r²SCAN+rVV10 run on Sr3LaY3Te8 (space group R-3m) finished: energy above hull = 41 meV/atom, cohesive energy = 4.68 eV/atom, states at Fermi level = 0.32 per eV per atom, unenhanced Sommerfeld coefficient = 11.4 mJ/(mol K²), density = 5.43 g/cm³, formation energy with spin-orbit coupling = -1.799 eV/atom
r²SCAN run on Sc2Pd5Au5 (space group C2/m) finished: energy above hull = 12 meV/atom, cohesive energy = 4.41 eV/atom, states at Fermi level = 0.30 per eV per atom, unenhanced Sommerfeld coefficient = 8.4 mJ/(mol K²), density = 13.45 g/cm³, formation energy with spin-orbit coupling = -0.615 eV/atom
r²SCAN run on La3Rh4Si2 (space group C2/m) finished: energy above hull = 68 meV/atom, cohesive energy = 5.71 eV/atom, states at Fermi level = 0.48 per eV per atom, unenhanced Sommerfeld coefficient = 10.26 mJ/(mol K²), density = 7.71 g/cm³
r²SCAN run on BaAu12Al6 (space group R-3m) finished: energy above hull = 79 meV/atom, cohesive energy = 3.79 eV/atom, states at Fermi level = 0.27 per eV per atom, unenhanced Sommerfeld coefficient = 12.0 mJ/(mol K²), density = 12.26 g/cm³, formation energy with spin-orbit coupling = -0.397 eV/atom